DFT results

r²SCAN+U predicts that CaCuF6Pd in P4_2nm has a magnetic moment of 0.00 μB/atom.